Computed values

r²SCAN run on Lu3Mg3Pt4Bi5 (space group I-4m2) finished: unit cell volume (Z = 2) = 743.1 Å³
PET-OMat-S (machine-learned potential) run on Cd3 Hg1 Te4 (space group Pc) finished: conventional cell volume = 584.6 Å³, number of formula units Z = 2